Simulation summary

[r2SCAN meta-GGA] Sr2SiGeN4 (space group I-4): cell volume V (16 atoms) = 219.3 Å³
[r2SCAN meta-GGA] GdGe39PSe8S31 (space group P1): unit-cell volume = 1824 Å³, number of atoms in the cell = 80, volume per atom = 22.80 Å³
[r2SCAN meta-GGA] BeUN2 (space group Cmcm): volume of the unit cell = 169.1 Å³, number of formula units Z = 4, volume per atom = 10.57 Å³
[r2SCAN+rVV10] Cs2Ga7Te (space group P6_3mc): unit-cell volume (Z = 4) = 1145 Å³, volume per atom = 28.63 Å³
[rev-vdW-DF2] LaInOI2 (space group P4/nmm): cell volume V = 308.1 Å³, number of formula units Z = 2
[r2SCAN meta-GGA] HfNbONS2 (space group P2_1): volume of the unit cell = 533.2 Å³, number of formula units Z = 6, volume per atom = 14.81 Å³
[PET-OMAD-S (machine-learned potential)] beta-SbO2: conventional cell volume = 307.3 Å³, number of atoms in the cell = 24
[rev-vdW-DF2] HfTiC (space group R3m): volume of the unit cell (hexagonal axes) = 130.9 Å³, number of formula units Z = 3
[r2SCAN meta-GGA] Sr2Y2AgAuSe2Te4 (space group Amm2): unit cell volume = 694.0 Å³, number of atoms in the cell = 24
[GGA-PBE] TaPt3 (space group Pmmn): cell volume V = 127.4 Å³, number of formula units Z = 2, volume per atom = 15.92 Å³
[optPBE-vdW] BaInP (space group P63/mmc): unit-cell volume (Z = 2) = 184.7 Å³
[r2SCAN meta-GGA] YScAl3 (space group Pmmn): unit cell volume = 216.9 Å³, number of atoms in the cell = 10